r2SCAN gives monoclinic Ti2CuSe4 (C2/m, monoclinic) a mean atomic spin moment of titanium including its induced spin density of 0.43 Bohr magnetons.
r2SCAN+U+rVV10 predicts that triclinic C4H20Cl4CoN2O4 (P-1, triclinic) has a mean atomic spin moment of cobalt including its induced spin density of 3 Bohr magnetons.
r2SCAN predicts that hexagonal CoCaOS (P63mc, hexagonal) has a mean atomic spin moment of cobalt including its induced spin density of 3 Bohr magnetons.
r2SCAN+U gives hexagonal Al12Rh4Eu3 (P63/mmc, hexagonal) a mean atomic spin moment of europium including its induced spin density of 7.3 Bohr magnetons.